r2SCAN gives orthorhombic GeS4SeZr2 (Pnma) a total spin moment of 0.00 μB per formula unit.

r2SCAN predicts that rhombohedral GdS2Tl (R-3m) (remark: other calculations of this phase find no net moment) has a magnetic moment of 7.0 μB per formula unit.

r2SCAN predicts that tetragonal Ga3MnSr (I-4m2) has a total spin moment of 0.00 μB/formula unit.

r2SCAN+rVV10 predicts that orthorhombic BCl4Cs (Pnma) has a net magnetic moment of 0.00 μB per formula unit.

r2SCAN+rVV10 gives rhombohedral AsClRa2 (R-3m) a net moment of 0.00 μB/formula unit.

r2SCAN+rVV10 predicts that pyrite-type CdSe2 (Pa-3) has a magnetic moment of 0.00 μB per formula unit.

r2SCAN+D3 predicts that RbSbAsF7 (P21) has a net magnetic moment of 0.00 μB/formula unit.

r2SCAN+rVV10 gives hexagonal CuPSr (P63/mmc) a magnetic moment per formula unit of 0.00 μB.